Computed values

| Crystal | Symmetry | Case | Theory | Remark | Result |
|---|---|---|---|---|---|
| YMnAlS4 | Imma | - | r2SCAN shifted to the HSE06 gap | - | n$_{a}$(589 nm) 2.50; refractive index n along [010] at λ = 589 nm 2.56; n (E ∥ c, λ = 589 nm) 2.52 |
| P2 Se6 Sn2 | P2$_{1}$/c | - | r2SCAN+rVV10 shifted to the HSE06 gap | - | computed excess of the optical onset over the energy gap 0.29 eV; direct absorption onset at α = 10 μm⁻¹ 2.43 eV; direct absorption coefficient at 589 nm 1.8 per μm; maximum theoretical PV efficiency for a 0.5-micrometer-thick absorber (direct absorption only) 19.3 % |
| Cu2 Mg1 S4 Ti1 | I$\bar{4}$2m | titanium-on-magnesium antisite defect, optimal growth conditions for forming the defect | r2SCAN with HSE06 band edges | - | midgap formation energy 1.43 eV |
| PdNiCl6 | R-3 | - | PBE0 | not the ground state | largest local magnetic moment (spin contribution) 1.650 μ_B |